Simulation summary

AgGa in Pm-3m; GAM; cell volume V 36.65 Å³; number of atoms in the cell 2
PdTa8 in I4/mmm, #139; HISS; cell volume V (18 atoms) 317.4 Å³
Sn2Hg3Rb2S8 in P-1, #2; r2SCAN; cell volume V 441.7 Å³; number of atoms in the cell 15
Sn2Ni4Sr4Si3Ge3 in Cm, #8; PBEsol; cell volume V (32 atoms) 631.8 Å³
Ag3CuS2 in I41/amd; BEEF-vdW; cell volume V (Z = 8) 964.8 Å³
MgCd2Se3 in Cmc21; HISS; cell volume V 664.6 Å³; number of formula units Z 4
Pb2AlNaO6 in R3, #146; PBEsol; cell volume V (hexagonal axes, 30 atoms) 369.0 Å³
sodium tantalate in Amm2, #38; PBE; cell volume V 126.3 Å³; number of atoms in the cell 10
GaInN2 in P3m1, #156; GFN1-xTB (tight binding); cell volume V 59.91 Å³; number of formula units Z 1
cesium hexabromoselenate in Fm-3m, #225; PBE+D3; cell volume V (36 atoms) 1323 Å³
TaI4Br in P4/n, #85; r²SCAN+D4; cell volume V 501.7 Å³; number of atoms in the cell 12; volume per atom 41.81 Å³
B2 MnNi; MACE-MPA-0 (machine-learned potential); cell volume V 25.26 Å³; number of atoms in the cell 2
InTi2C MAX phase; MS2; cell volume V 118.7 Å³; number of atoms in the cell 8
zinc sulfide in P6422, #181; r²SCAN+D3(BJ); cell volume V 104.1 Å³; number of atoms in the cell 6
cubic spinel cadmium indate; HSE06; cell volume V 776.1 Å³; number of atoms in the cell 56; volume per atom 13.86 Å³
BaAl2O4 in C2; PBEsol; cell volume V (28 atoms) 413.5 Å³
TiTa5CN5 in P3m1, #156; r²SCAN+SOC; cell volume V 128.4 Å³; number of atoms in the cell 12
Al5Pd2Hf in I4/mmm, #139; r2SCAN; cell volume V 249.1 Å³; number of formula units Z 2
CeLaSi4 in P6/mmm, #191; PBE; cell volume V 124.0 Å³; number of formula units Z 1
Pt2YBaP2 in P-3m1, #164; r²SCAN+D3(BJ)-ATM+SOC; cell volume V (Z = 1) 127.6 Å³; volume per atom 21.26 Å³
AgSc2NaO4 in C2/m, #12; SevenNet-0 (machine-learned potential); cell volume V 199.2 Å³; number of formula units Z 2
rubidium strontium phosphate in Pnma, #62; r2SCAN; cell volume V (28 atoms) 411.6 Å³
Ge2Sn in P3m1, #156; PBE; cell volume V (Z = 2) 167.6 Å³
Mg3ZnS3Te in Pm; HSE06; cell volume V 194.3 Å³; number of formula units Z 1